DFT results

Calculations on Mg3Ti3C2O4 (space group P-3m1, No. 164) with PBEsol yield a net magnetic moment of 0.00 μB per formula unit.
With r2SCAN, we obtain for Mn3Al (space group I4/mmm, No. 139) a net magnetic moment of 2.02 μB per formula unit.
Calculations on TiMoN2 (space group P6_3/mmc, No. 194) with HSE06 yield a magnetic moment per formula unit of 0.49 μB.
Calculations on Au2HfAl (space group Fm-3m, No. 225) with r2SCAN yield a total magnetic moment of 0.00 μB per formula unit.
Calculations on RbCaScS3 (space group P2_1/m, No. 11) with r2SCANh yield a total spin moment per formula unit of 0.00 μB.
With r2SCAN+U+rVV10, we obtain for LiMnInCl4 (space group P2_1/m, No. 11) a net magnetisation per formula unit of 0.00 Bohr magnetons.
Calculations on PuI3 (space group Cmcm, No. 63) with r2SCAN+rVV10 (remark: the magnetic order is undecided) yield a net moment per formula unit of 5.0 μB.
Calculations on SrCaRuCuO6 (space group R3, No. 146) with WC (remark: another spin order may be lower) yield a magnetic moment per formula unit of 1.0 μB.
Calculations on TaNb5C6 (space group C2/m) with r2SCAN yield a net moment of 0.00 μB/formula unit.
Calculations on Ir4Ga8Si (space group Cmce, No. 64) with r2SCAN yield a net moment per formula unit of 0.00 μB.
Calculations on HfVS3Te (space group P3m1, No. 156) with r2SCAN (remark: another spin order may be lower) yield a net magnetic moment of 1.27 μB/formula unit.
Calculations on MoWF10 (space group P-1, No. 2) with r2SCAN (remark: another spin order may be lower) yield a magnetic moment of 2.00 μB per formula unit.
With r2SCAN, we obtain for Zr2WN2 (space group P4/nmm, No. 129) a net magnetisation per formula unit of 0.00 Bohr magnetons.
With r2SCAN, we obtain for CaFe3O4 (space group R-3c) a magnetic moment of 0.00 μB/formula unit.
With r2SCAN+U, we obtain for Sr2YMn2FeO9 (space group P3) a net moment of 0.00 μB/formula unit.
With r2SCAN+D3, we obtain for BiICl2 (space group Pnma, No. 62) a magnetic moment per formula unit of 0.00 μB.